La<sub>12</sub>BiNb<sub>3</sub>O<sub>28</sub> (space group Pm, #6) by HSE => formation enthalpy -3.2 eV per atom
Na2AgInBr6 (space group R3) by r2SCAN+rVV10 => formation enthalpy -1.2 eV per atom
Zr10CrSb5 (space group I422) by r²SCAN => formation enthalpy -0.7 eV per atom
Nb5C4O2 (space group P-3m1) by r²SCAN => formation enthalpy -1.2 eV per atom